Simulation summary

## ordered Ta0.5Nb0.5O2 (010) (C2/m, #12)
DFT (r2SCAN) results
surface energy: 1.12 J/m2

## AcMgOsO6 (P312, #149)
DFT (r2SCAN) results
sizes of spin moments (with spin-orbit coupling, Os): 0.38 μB

## Zr3NbFe4 (P4/mmm, #123)
DFT (r2SCAN) results
field gradient Vzz (Nb): -2.44 ×10²¹ V/m²
field gradient's asymmetry (Nb): 0.41
quadrupole coupling size (Nb): 18.8 MHz
highest NQR line (Nb): 3.10 MHz

## AuTlBr4 (C2/m), sheet, 1 layer
HISS+SOC results
calculated band gap: 2.17 eV